Calculated properties

Pd5Pt3 (#166) | DFT-r2SCAN | unit cell volume (hexagonal axes, 24 atoms): 361.2 Å³ | volume per atom: 15.05 Å³
RuGa (#166) | DFT-PBEsol | conventional cell volume (hexagonal axes): 80.21 Å³ | number of formula units Z: 3 | volume per atom: 13.37 Å³
SiGeO4 (#65) | SevenNet-0 (machine-learned potential) | volume of the conventional unit cell: 106.4 Å³ | number of formula units Z: 2 | volume per atom: 8.865 Å³
Cs2NaScI6 (#225) | DFT-PBEsol | volume of the unit cell: 1665 Å³ | number of atoms in the cell: 40
HfGe2N4 (#122) | DFT-r2SCAN | unit cell volume: 326.9 Å³ | number of atoms in the cell: 28 | volume per atom: 11.68 Å³
Gd3Fe4CmO12 (#6) | r²SCAN+U | unit cell volume: 232.4 Å³ | number of atoms in the cell: 20
Ti4CoAg (#123) | MACE-MPA-0 (machine-learned potential) | cell volume V (Z = 1): 95.00 Å³ | volume per atom: 15.83 Å³
Li2CrO4 (Fd-3m) | DFT-r2SCAN | conventional cell volume: 542.1 Å³ | number of formula units Z: 8
DyMoB4 (#55) | DFT-PBEsol | unit cell volume: 246.1 Å³ | number of atoms in the cell: 24 | volume per atom: 10.25 Å³
In3GaN2As2 (#38) | DFT-HSE06 | cell volume: 319.9 Å³ | number of formula units Z: 2
Mg5Y (#123) | PET-MAD-S 1.6 (machine-learned potential) | unit cell volume (Z = 1): 146.1 Å³
Tl2AgMnBr5 (#36) | r²SCAN+U+rVV10 | cell volume (36 atoms): 1049 Å³
LiLaB2O5 (C2221) | DFT-r2SCAN | unit-cell volume: 398.9 Å³ | number of formula units Z: 4
indium monoiodide (#63) | r²SCAN+rVV10 | cell volume V: 288.0 Å³ | number of atoms in the cell: 8
Ti4NiP (#124) | DFT-PBEsol | unit cell volume (12 atoms): 171.7 Å³
Au2Te2Se (#12) | PET-MAD-S 1.6 (machine-learned potential) | volume of the unit cell: 238.9 Å³ | number of formula units Z: 2
Al4PAs3 (#25) | GFN1-xTB (tight binding) | unit cell volume: 172.4 Å³ | number of atoms in the cell: 8 | volume per atom: 21.55 Å³
SrMgSn2O6 (#148) | r²SCAN+rVV10 | unit cell volume (hexagonal axes): 771.6 Å³ | number of formula units Z: 6 | volume per atom: 12.86 Å³
InGaTe2 (P3m1) | PET-OMat-S+D3(BJ) (machine-learned potential) | unit cell volume: 388.4 Å³ | number of formula units Z: 3
BaGdO3 (#167) | DFT-r2SCAN | cell volume (hexagonal axes): 501.6 Å³ | number of atoms in the cell: 30
Cd4S3Se (#8) | OFR2 | cell volume: 411.6 Å³ | number of atoms in the cell: 16
TaAu5 (P4/mmm) | EAM (force field) (remark: doubtful: it relaxed to a cell whose proportions differ from the given one's by over 8%) | cell volume V (Z = 1): 104.0 Å³
Sn2GeSi5 (#44) | DFT-PBEsol | unit cell volume: 758.6 Å³ | number of atoms in the cell: 32
SrNi2Si2 (#139) | DFT-r2SCAN | cell volume (10 atoms): 166.1 Å³